Calculated properties

compound	space group	system	method	lattice thermal conductivity κ$_L$ for 100 nm grains [W m-1 K-1]	C$_V$ per unit volume [MJ/(m³ K)]
cubic FrCaBO$_3$	P2$_1$3	at 300 K	r²SCAN	1.0	1.61